Calculated properties

crystal  space group  case  functional  result
Y5Au  C2/m, #12  -  r²SCAN  total spin magnetization with SOC 1.44 μB per formula unit
Mg3VO4  Pm-3m, #221  double counting: following, bands: r2scan, kelvin: 600  r²SCAN+DMFT at 600 K  magnetic-ion contribution to the states at the poorer edge of the DMFT gap (0 if there is no gap or a wide band sets it) 0.00 %